Computed values

Calculations on Al2InVCa2S8 (space group P-42m, no. 111) with DFT-PBEsol yield a cell volume of 309.2 Å³ and a number of formula units Z of 1.